DFT results

| crystal | symmetry | method | cell volume per atom [Å^3/atom] |
|---|---|---|---|
| HfZrSiO6 | C2/c, #15 | PBE | 12.1 |
| AgIn2S3I | Cm, #8 | r2SCAN | 28.4 |